Crystal	Symmetry	Theory	Result
germanium dioxide	Pa-3	AM05	volume of the conventional unit cell (Z = 4) 104.3 Å³; volume per atom 8.692 Å³
Zr2NbGe6	C222	DFT-r2SCAN	unit cell volume (18 atoms) 313.2 Å³